First-principles data

- Ca2V2O7 [C2/m], at 300 K: DFT-r2SCAN κ$_{L}$ along a 4.2 W m⁻¹ K⁻¹, κ$_{L}$ along b 3.3 W m⁻¹ K⁻¹, c-axis lattice thermal conductivity 3.7 W m⁻¹ K⁻¹
- CaMnF$_{6}$ [R$\bar{3}$], at 300 kelvin: r²SCAN+U κ$_{ph}$ 1.6 W m⁻¹ K⁻¹, lattice thermal conductivity κ$_{pure}$ of isotopically pure material 1.6 W m⁻¹ K⁻¹, lattice thermal conductivity of a polycrystal with 100 nm grains 1.4 W m⁻¹ K⁻¹, thermal diffusivity due to phonons 0.68 mm²/s, volumetric specific heat at constant volume 2.42 MJ/(m³ K), heat-capacity-weighted anharmonic linewidth-to-frequency ratio in percent 5.9
- BaAuO$_{2}$ [C2/m], at 600 kelvin: DFT-r2SCAN κ$_{L}$ along a 2.6 W m⁻¹ K⁻¹, κ$_{L}$ along b 1.3 W m⁻¹ K⁻¹, c-axis lattice thermal conductivity 1.4 W m⁻¹ K⁻¹
- CaMg$_{14}$CoO$_{16}$ [P4/mmm], at 300 kelvin: r²SCAN+U κ$_{ph}$ 21 W m⁻¹ K⁻¹, lattice thermal conductivity κ$_{pure}$ of isotopically pure material 21 W m⁻¹ K⁻¹, lattice thermal conductivity of a polycrystal with 100 nm grains 9.8 W m⁻¹ K⁻¹, thermal diffusivity due to phonons 6.4 mm²/s, volumetric specific heat at constant volume 3.25 MJ/(m³ K), heat-capacity-weighted anharmonic linewidth-to-frequency ratio in percent 1.0
- cotunnite-type BaBrCl, at 300 kelvin: r²SCAN+rVV10 κ$_{L}$ along a 0.78 W m⁻¹ K⁻¹, κ$_{L}$ along b 0.86 W m⁻¹ K⁻¹, c-axis lattice thermal conductivity 0.54 W m⁻¹ K⁻¹
- zircon-type PrVO$_{4}$, at 600 kelvin: DFT-r2SCAN κ$_{L}$ along a 4.1 W m⁻¹ K⁻¹, κ$_{L}$ along b 4.1 W m⁻¹ K⁻¹, c-axis lattice thermal conductivity 5.5 W m⁻¹ K⁻¹
- CaPdF6 [P-31c], at 300 K: DFT-r2SCAN κ$_{ph}$ 1.9 W m⁻¹ K⁻¹, lattice thermal conductivity κ$_{pure}$ of isotopically pure material 1.9 W m⁻¹ K⁻¹, lattice thermal conductivity of a polycrystal with 100 nm grains 1.7 W m⁻¹ K⁻¹, thermal diffusivity due to phonons 0.77 mm²/s, volumetric specific heat at constant volume 2.42 MJ/(m³ K), heat-capacity-weighted anharmonic linewidth-to-frequency ratio in percent 4.1
- Mg$_{2}$CoTa$_{2}$O$_{8}$ [C2/c], at 300 kelvin: r²SCAN+U κ$_{ph}$ 5.0 W m⁻¹ K⁻¹, lattice thermal conductivity κ$_{pure}$ of isotopically pure material 5.0 W m⁻¹ K⁻¹, lattice thermal conductivity of a polycrystal with 100 nm grains 3.5 W m⁻¹ K⁻¹, thermal diffusivity due to phonons 1.8 mm²/s, volumetric specific heat at constant volume 2.79 MJ/(m³ K), heat-capacity-weighted anharmonic linewidth-to-frequency ratio in percent 1.7
- MgFeF$_{6}$ [P$\bar{1}$], at 300 kelvin: r²SCAN+U κ$_{ph}$ 4.5 W m⁻¹ K⁻¹, lattice thermal conductivity κ$_{pure}$ of isotopically pure material 4.5 W m⁻¹ K⁻¹, lattice thermal conductivity of a polycrystal with 100 nm grains 3.8 W m⁻¹ K⁻¹, thermal diffusivity due to phonons 1.6 mm²/s, volumetric specific heat at constant volume 2.84 MJ/(m³ K), heat-capacity-weighted anharmonic linewidth-to-frequency ratio in percent 3.9
- CsHoS$_{2}$ [R$\bar{3}$m], at 300 kelvin: r²SCAN+rVV10 κ$_{L}$ along a 4.7 W m⁻¹ K⁻¹, κ$_{L}$ along b 4.7 W m⁻¹ K⁻¹, c-axis lattice thermal conductivity 3.0 W m⁻¹ K⁻¹
- GeVO$_{4}$ [Cmmm], at 600 kelvin: r²SCAN+U κ$_{ph}$ 13 W m⁻¹ K⁻¹, lattice thermal conductivity κ$_{pure}$ of isotopically pure material 13 W m⁻¹ K⁻¹, lattice thermal conductivity of a polycrystal with 100 nm grains 9.6 W m⁻¹ K⁻¹, thermal diffusivity due to phonons 3.2 mm²/s, volumetric specific heat at constant volume 3.92 MJ/(m³ K), heat-capacity-weighted anharmonic linewidth-to-frequency ratio in percent 3.1
- M-type O4TaTb, evaluated at temperature T = 300 K: DFT-r2SCAN κ$_{ph}$ 5.7 W m⁻¹ K⁻¹, lattice thermal conductivity κ$_{pure}$ of isotopically pure material 5.7 W m⁻¹ K⁻¹, lattice thermal conductivity of a polycrystal with 100 nm grains 4.1 W m⁻¹ K⁻¹, thermal diffusivity due to phonons 2.2 mm²/s, volumetric specific heat at constant volume 2.55 MJ/(m³ K), heat-capacity-weighted anharmonic linewidth-to-frequency ratio in percent 2.2